Calculated properties

r2SCAN gives Sc$_{5}$AuIn$_{4}$ (space group P4/mmm) an incompressibility of 75 GPa.
r2SCAN predicts that La$_{4}$IrCu$_{3}$ (space group Pmm2) has a net spin magnetisation including spin-orbit coupling of 0.37 μB per formula unit.
r2SCAN + spin-orbit coupling gives conduction electrons in Ba$_{2}$ZnSbN (space group P2$_{1}$/m) (remark: The undoped crystal's own electrons and holes change the coefficient by 10 μV/K or more up to 10¹⁸ per cm³ at 600 K and up to 10¹⁹ at 900 K, and the second set's often at heavier doping and lower temperature too. Those values, of which some even have their sign reversed, hang on the gap, and on giving electrons and holes the same relaxation time. r2SCAN usually makes a gap too narrow. HSE06 gives these bands a gap of 0.96 eV) a thermoelectric power at 900 K and a carrier density of 1e+18 cm⁻³ of 144 μV K⁻¹, a thermoelectric power at 900 K and a carrier density of 1e+19 cm⁻³ of -254 μV K⁻¹, a thermoelectric power at 900 K and a carrier density of 1e+20 cm⁻³ of -306 μV K⁻¹ and a thermoelectric power at 900 K and a carrier density of 1e+21 cm⁻³ of -126 μV K⁻¹.
r2SCAN+rVV10 gives K$_{2}$Sb$_{4}$S$_{7}$ (space group C2/c) a static relative permittivity of 16.6.